{"compound": "luzonite-type In0.75Ga0.25As", "space_group": "P-43m, No. 215", "system": "electrons", "method": "HSE06 + spin-orbit coupling", "largest ratio of power factor to scattering time at 300 K [×10¹⁰ W/(m K² s)]": 0.68, "largest ratio of power factor to scattering time at 600 K [×10¹⁰ W/(m K² s)]": 1.9, "largest ratio of power factor to scattering time at 900 K [×10¹⁰ W/(m K² s)]": 4.3}
{"compound": "La2O7ScTa", "space_group": "Imma, No. 74", "system": "holes", "method": "r2SCAN + spin-orbit coupling", "largest ratio of power factor to scattering time at 300 K [×10¹⁰ W/(m K² s)]": 12, "largest ratio of power factor to scattering time at 600 K [×10¹⁰ W/(m K² s)]": 21, "largest ratio of power factor to scattering time at 900 K [×10¹⁰ W/(m K² s)]": 24}
{"compound": "CuH", "space_group": "P63mc", "system": "holes", "method": "r2SCAN + spin-orbit coupling", "remark": "The undoped crystal's own electrons and holes change the coefficient by 10 μV/K or more up to 10¹⁸ per cm³ at 600 K and up to 10¹⁹ at 900 K, and the second set's often at heavier doping and lower temperature too. Those values hang on the gap, and on giving electrons and holes the same relaxation time. r2SCAN usually makes a gap too narrow. HSE06 gives these bands a gap of 1.46 eV", "(PF/τ)_max (300 K, abs(S) ≥ 100 μV/K) [×10¹⁰ W/(m K² s)]": 20}
{"compound": "LaO4ScSr", "space_group": "Cmc21, No. 36", "system": "holes", "method": "r2SCAN + spin-orbit coupling", "largest ratio of power factor to scattering time at 300 K [×10¹⁰ W/(m K² s)]": 9.7, "largest ratio of power factor to scattering time at 600 K [×10¹⁰ W/(m K² s)]": 20, "largest ratio of power factor to scattering time at 900 K [×10¹⁰ W/(m K² s)]": 23}
{"compound": "AgIrO8S2", "space_group": "C2/m, No. 12", "system": "electrons", "method": "HSE06 + spin-orbit coupling", "largest ratio of power factor to scattering time at 300 K [×10¹⁰ W/(m K² s)]": 29, "largest ratio of power factor to scattering time at 600 K [×10¹⁰ W/(m K² s)]": 47, "largest ratio of power factor to scattering time at 900 K [×10¹⁰ W/(m K² s)]": 55}
{"compound": "B6As", "space_group": "R-3m", "system": "electrons", "method": "HSE06 + spin-orbit coupling", "largest ratio of power factor to scattering time at 300 K [×10¹⁰ W/(m K² s)]": 11, "largest ratio of power factor to scattering time at 600 K [×10¹⁰ W/(m K² s)]": 32, "largest ratio of power factor to scattering time at 900 K [×10¹⁰ W/(m K² s)]": 62}
{"compound": "Cu2MgS2", "space_group": "P-3m1, No. 164", "system": "electrons", "method": "HSE06 + spin-orbit coupling", "largest ratio of power factor to scattering time at 300 K [×10¹⁰ W/(m K² s)]": 1.8, "largest ratio of power factor to scattering time at 600 K [×10¹⁰ W/(m K² s)]": 6.2, "largest ratio of power factor to scattering time at 900 K [×10¹⁰ W/(m K² s)]": 20}
{"compound": "wurtzite-derived Mg2N3Sb", "system": "holes", "method": "r2SCAN + spin-orbit coupling", "(PF/τ)_max (300 K, abs(S) ≥ 100 μV/K) [×10¹⁰ W/(m K² s)]": 9.0}
{"compound": "AsBiSe2Te", "space_group": "R3m, No. 160", "system": "holes", "method": "r2SCAN + spin-orbit coupling", "remark": "The undoped crystal's own electrons and holes change the coefficient by 10 μV/K or more up to 10¹⁸ per cm³ at 300 K, up to 10¹⁹ at 600 K and up to 10²⁰ at 900 K, and the second set's often at heavier doping and lower temperature too. Those values, of which some even have their sign reversed, hang on the gap, and on giving electrons and holes the same relaxation time. r2SCAN usually makes a gap too narrow. HSE06 gives these bands a gap of 0.24 eV", "largest ratio of power factor to scattering time at 300 K [×10¹⁰ W/(m K² s)]": 18, "largest ratio of power factor to scattering time at 600 K [×10¹⁰ W/(m K² s)]": 43, "largest ratio of power factor to scattering time at 900 K [×10¹⁰ W/(m K² s)]": 73}
{"compound": "BBa3N3", "space_group": "P4/mmm, No. 123", "system": "holes", "method": "r2SCAN + spin-orbit coupling", "remark": "The undoped crystal's own electrons and holes change the coefficient by 10 μV/K or more up to 10¹⁸ per cm³ at 600 K and up to 10¹⁹ at 900 K, and the second set's often at heavier doping and lower temperature too. Those values hang on the gap, and on giving electrons and holes the same relaxation time. r2SCAN usually makes a gap too narrow. HSE06 gives these bands a gap of 1.31 eV", "largest ratio of power factor to scattering time at 300 K [×10¹⁰ W/(m K² s)]": 18, "largest ratio of power factor to scattering time at 600 K [×10¹⁰ W/(m K² s)]": 61, "largest ratio of power factor to scattering time at 900 K [×10¹⁰ W/(m K² s)]": 99}
{"compound": "Be4CdTe5", "space_group": "I-4m2, No. 119", "system": "electrons", "method": "r2SCAN + spin-orbit coupling", "largest ratio of power factor to scattering time at 300 K [×10¹⁰ W/(m K² s)]": 12, "largest ratio of power factor to scattering time at 600 K [×10¹⁰ W/(m K² s)]": 32, "largest ratio of power factor to scattering time at 900 K [×10¹⁰ W/(m K² s)]": 52}
{"compound": "Mg2Mo3O8", "space_group": "P63mc", "system": "holes", "method": "r2SCAN+U + spin-orbit coupling", "remark": "The holes are so heavy that they may hop rather than move in bands, which the calculation assumes", "largest ratio of power factor to scattering time at 300 K [×10¹⁰ W/(m K² s)]": 6.7, "largest ratio of power factor to scattering time at 600 K [×10¹⁰ W/(m K² s)]": 5.2, "largest ratio of power factor to scattering time at 900 K [×10¹⁰ W/(m K² s)]": 4.1}
{"compound": "BiInTe2", "space_group": "R3m, No. 160", "system": "holes", "method": "r2SCAN + spin-orbit coupling", "remark": "The undoped crystal's own electrons and holes change the coefficient by 10 μV/K or more up to 10²⁰ per cm³ at 300 K, up to 10²⁰ at 600 K and up to 10²⁰ at 900 K, and the second set's often at heavier doping and lower temperature too. Those values hang on the overlap, and on giving electrons and holes the same relaxation time. r2SCAN can close a real gap. HSE06 gives these bands no gap", "largest ratio of power factor to scattering time at 300 K [×10¹⁰ W/(m K² s)]": 14, "largest ratio of power factor to scattering time at 600 K [×10¹⁰ W/(m K² s)]": 45, "largest ratio of power factor to scattering time at 900 K [×10¹⁰ W/(m K² s)]": 78}
{"compound": "Ba2S2SnTe2", "space_group": "P21/m, No. 11", "system": "holes", "method": "HSE06 + spin-orbit coupling", "largest ratio of power factor to scattering time at 300 K [×10¹⁰ W/(m K² s)]": 3.2, "largest ratio of power factor to scattering time at 600 K [×10¹⁰ W/(m K² s)]": 8.5, "largest ratio of power factor to scattering time at 900 K [×10¹⁰ W/(m K² s)]": 13}
{"compound": "BaCaMgBi2", "space_group": "Cmc21", "system": "electrons", "method": "r2SCAN + spin-orbit coupling", "remark": "The undoped crystal's own electrons and holes change the coefficient by 10 μV/K or more up to 10¹⁸ per cm³ at 300 K, up to 10¹⁹ at 600 K and up to 10²⁰ at 900 K, and the second set's often at heavier doping and lower temperature too. Those values hang on the gap, and on giving electrons and holes the same relaxation time. r2SCAN usually makes a gap too narrow. HSE06 gives these bands a gap of 0.11 eV", "(PF/τ)_max (600 K, abs(S) ≥ 100 μV/K) [×10¹⁰ W/(m K² s)]": 9.4, "(PF/τ)_max (900 K, abs(S) ≥ 100 μV/K) [×10¹⁰ W/(m K² s)]": 20}
{"compound": "CaNb2O11P2", "space_group": "C2/c, No. 15", "system": "electrons", "method": "r2SCAN + spin-orbit coupling", "largest ratio of power factor to scattering time at 300 K [×10¹⁰ W/(m K² s)]": 15, "largest ratio of power factor to scattering time at 600 K [×10¹⁰ W/(m K² s)]": 24, "largest ratio of power factor to scattering time at 900 K [×10¹⁰ W/(m K² s)]": 29}
{"compound": "Cu2SSe3SnZn", "space_group": "P1, No. 1", "system": "electrons", "method": "r2SCAN + spin-orbit coupling", "remark": "The undoped crystal's own electrons and holes change the coefficient by 10 μV/K or more up to 10¹⁸ per cm³ at 600 K and up to 10¹⁹ at 900 K, and the second set's often at heavier doping and lower temperature too. Those values hang on the gap, and on giving electrons and holes the same relaxation time. r2SCAN usually makes a gap too narrow. HSE06 gives these bands a gap of 0.86 eV", "(PF/τ)_max (300 K, abs(S) ≥ 100 μV/K) [×10¹⁰ W/(m K² s)]": 0.84, "(PF/τ)_max (600 K, abs(S) ≥ 100 μV/K) [×10¹⁰ W/(m K² s)]": 12}
{"compound": "Ga5HfLa3O14", "space_group": "P321, No. 150", "system": "holes", "method": "HSE06 + spin-orbit coupling", "largest ratio of power factor to scattering time at 300 K [×10¹⁰ W/(m K² s)]": 15, "largest ratio of power factor to scattering time at 600 K [×10¹⁰ W/(m K² s)]": 17, "largest ratio of power factor to scattering time at 900 K [×10¹⁰ W/(m K² s)]": 16}
{"compound": "SrLaAgSeS2", "space_group": "Cmcm", "system": "electrons", "method": "HSE06 + spin-orbit coupling", "largest ratio of power factor to scattering time at 300 K [×10¹⁰ W/(m K² s)]": 5.0, "largest ratio of power factor to scattering time at 600 K [×10¹⁰ W/(m K² s)]": 14, "largest ratio of power factor to scattering time at 900 K [×10¹⁰ W/(m K² s)]": 24}
{"compound": "La3Ga5SnO14", "space_group": "P321", "system": "electrons", "method": "r2SCAN + spin-orbit coupling", "largest ratio of power factor to scattering time at 300 K [×10¹⁰ W/(m K² s)]": 2.6, "largest ratio of power factor to scattering time at 600 K [×10¹⁰ W/(m K² s)]": 7.2, "largest ratio of power factor to scattering time at 900 K [×10¹⁰ W/(m K² s)]": 12}
{"compound": "C4H8BNaO4", "space_group": "C2/c, No. 15", "system": "electrons", "method": "HSE06 + spin-orbit coupling", "largest ratio of power factor to scattering time at 300 K [×10¹⁰ W/(m K² s)]": 6.8, "largest ratio of power factor to scattering time at 600 K [×10¹⁰ W/(m K² s)]": 17, "largest ratio of power factor to scattering time at 900 K [×10¹⁰ W/(m K² s)]": 27}
{"compound": "chalcopyrite MgSiP2", "space_group": "I-42d", "system": "electrons", "method": "r2SCAN + spin-orbit coupling", "largest ratio of power factor to scattering time at 300 K [×10¹⁰ W/(m K² s)]": 5.9, "largest ratio of power factor to scattering time at 600 K [×10¹⁰ W/(m K² s)]": 21, "largest ratio of power factor to scattering time at 900 K [×10¹⁰ W/(m K² s)]": 40}
{"compound": "CuAu-ordered Ga0.5Al0.5As", "system": "holes", "method": "r2SCAN + spin-orbit coupling", "largest ratio of power factor to scattering time at 300 K [×10¹⁰ W/(m K² s)]": 9.3, "largest ratio of power factor to scattering time at 600 K [×10¹⁰ W/(m K² s)]": 35, "largest ratio of power factor to scattering time at 900 K [×10¹⁰ W/(m K² s)]": 69}
{"compound": "tetragonal Ge2O7Y2", "system": "holes", "method": "HSE06 + spin-orbit coupling", "remark": "The holes are so heavy that they may hop rather than move in bands, which the calculation assumes", "largest ratio of power factor to scattering time at 300 K [×10¹⁰ W/(m K² s)]": 7.1, "largest ratio of power factor to scattering time at 600 K [×10¹⁰ W/(m K² s)]": 7.9}